{"formula": "PbZn3TeS3", "sg": "Pm", "xc": "BEEF-vdW", "volume of the unit cell (8 atoms) [Å³]": 205.0}
{"formula": "B1 zirconium monocarbide", "xc": "PBEsol", "unit-cell volume (Z = 4) [Å³]": 101.8}